1. Cu2Cr3HfS8 in Pmna, at 300 K: r2SCAN median mean free path of heat carriers 260 nm, median group velocity of heat-carrying phonons 2.6 km/s, median lifetime of the phonons responsible for heat conduction 77 ps
2. ordered Mg0.25Hg0.75S in P-43m, Mg on the Hg site: HSE06 (remark: further charges may be stable) (0/2+) thermodynamic transition level above the valence band edge 0.05 eV, (0/2+) thermodynamic transition level below the conduction band edge 1.32 eV
3. YNiGa in P-62m: r2SCAN average interband dielectric loss factor ε″ over the 800–2500 nm band 29
4. Sr3Ta4O12 in Im-3: r2SCAN ΔE_f -3.2 eV per atom
5. CoNi7 in Fm-3m: r2SCAN maximum local magnetic moment 1.96 μB, spontaneous magnetization 0.95 T, abs(P(E_F)) 72 %, min(E_non-FM) − E_FM 74 meV per magnetic atom
6. YScIr2 in P4/mmm: r2SCAN bulk modulus K 157 GPa
7. Rb3As2Br9 in P-3m1: r2SCAN+rVV10 shifted to the HSE06 gap ordinary refractive index at 589 nm 2.50, refractive index n_c at 589 nm 2.54
8. Ba3MgSb2O9 in P-3m1: r2SCAN square root of the c-axis mean-square displacement (MSD) of Ba at 298 K 0.071 Å, root mean square atomic displacement (Ba, ⊥ c, 298 K) 0.071 Å, square root of the c-axis mean-square displacement (MSD) of Mg at 298 K 0.074 Å, root mean square atomic displacement (Mg, ⊥ c, 298 K) 0.073 Å, square root of the c-axis mean-square displacement (MSD) of Sb at 298 K 0.050 Å, root mean square atomic displacement (Sb, ⊥ c, 298 K) 0.052 Å
9. RbKPaCl6 in P-31c: r2SCAN+rVV10 shifted to the HSE06 gap refractive index n (λ → ∞) 1.58, ε_∞ 2.48, refractive index at 589 nm 1.59, double refraction at long wavelengths 0.014, birefringence at 589 nm 0.015, Abbe number (ν_d) 48
10. Rh5PdIn6 in Cmmm: r2SCAN plasma frequency 4.78 eV, Fermi velocity v_F (rms) 5.18 ×10⁵ m/s, ρ_0λ product 13.0 ×10⁻¹⁶ Ω m², smallest principal plasma frequency 4.23 eV, maximum Drude plasma frequency 5.19 eV, best-axis ρλ 10.3 ×10⁻¹⁶ Ω m²
11. V4GeC2S in P-6m2: r2SCAN worst-axis ρ_0λ 15.3 ×10⁻¹⁶ Ω m²
12. Rb5Pu3O12 in P-62m: r2SCAN+U spin polarization of the current 100 %